Calculated properties

Compound & Space group & System & Functional & Remark & Result \\
\hline
PtAuAl₄ & P4/mmm & - & r2SCAN meta-GGA & - & colour CIELAB (L*) 92; colour CIELAB (a*) -12; colour CIELAB (b*) 50; colour CIELAB (C*) 52 \\
InRuO₄ & P2/c & at 300 K & r2SCAN meta-GGA & - & median free path (heat carriers) 62 nm; median speed (heat carriers) 3.1 km/s; median lifetime (heat carriers) 18 ps \\
ordered Sn₀.₂Ge₀.₈Se₀.₈Te₀.₂(112̄0) & R3m & 6.0 Å film & DFT (PBEsol) & - & surface ionization energy 4.75 eV \\
Zr4BBr6 & Pbam & - & HSE06 hybrid DFT & - & calculated band gap 0.00 eV \\
Y2Pt4In3Ge & P-4m2 & - & r2SCAN meta-GGA & - & calculated band gap 0.00 eV \\
TiNbCN & P4mm & - & HSEsol+SOC & - & calculated band gap 0.00 eV \\
Rh₂In₃Sn & Fmm2 & - & HSE06 hybrid DFT & - & calculated band gap 0.00 eV \\
Sr₂PtAmO₆ & P2₁/c & - & r2SCAN meta-GGA & - & energy above hull 0.0 meV/atom; cohesive energy 5.27 eV/atom; density 8.45 g/cm³; formation energy with spin-orbit coupling -2.468 eV/atom \\
ordered Zr₀.₅Ti₀.₅Sb₀.₅As₀.₅ & P6̄m2 & - & r2SCAN meta-GGA & - & states at Fermi level with spin-orbit coupling 0.36 per eV per atom \\
ordered RbI₀.₅Cl₀.₅ & R3̄m & - & r2SCAN+rVV10 & - & energy above hull 16 meV/atom; cohesive energy 3.09 eV/atom; density 3.35 g/cm³; formation energy with spin-orbit coupling -1.973 eV/atom \\
Mg₄Pd₂Au₃ & C2/m & - & r2SCAN meta-GGA & - & states at the Fermi level per eV per atom of its element (Pd 4d) 0.13; states at the Fermi level per eV per atom of its element (Au 5d) 0.044 \\
C & Fd3̄m & Znᵢ defect & r2SCAN with HSE06 band edges & - & zero phonon line (hole capture at charge 0) 3.04 eV; mean phonon energy (hole capture at charge 0) 85 meV \\
TaAlGe & C2/c & - & r2SCAN meta-GGA & - & nearest neighbours (Al–Al) 2.62 Å; nearest neighbours (Ta–Ge) 2.64 Å \\
Mn₂FeGa & P4/mmm & - & r2SCAN meta-GGA & - & formation energy -0.12 eV/atom \\
P4₂/mnm IrO₂(100)/R3m BaTiO₃(112̄0) junction, lattice match 2 & - & - & r2SCAN+rVV10 & this method failed a lab check: work of separation & work of separation 1.95 J/m² \\
Cu₂ZnSnTe₂Se₂ & C2 & hole-type charge carriers & HSE06 + SOC & - & Seebeck coefficient at 900 K (doping 1e+18 per cm³) -45 μV/K; Seebeck coefficient at 900 K (doping 1e+19 per cm³) 366 μV/K; Seebeck coefficient at 900 K (doping 1e+20 per cm³) 243 μV/K; Seebeck coefficient at 900 K (doping 1e+21 per cm³) 110 μV/K \\